Crystal & Symmetry & Case & Theory & Computed min. direct gap [eV] & experiment \\
\hline
BeLiVO4 & I-4, #82 & +0.75% biaxial strain in the (100) plane & DD-RSH-CAM & 7.550 & - \\
Bi2O3 (bismuth oxide) & Fdd2, #43 & - & LDA & 1.760 & Bi2O3 (β, tetragonal, P-421c): band gap 2.58 eV \\